Simulation summary

Q: What does DFT-r2SCAN give for orthorhombic AgNi3La4 in Pmm2?
A: The spectral width of the hyperbolic regime is 0.00 eV and the absorptive part ε2 of the interband dielectric function averaged from 800 to 2500 nm is 31.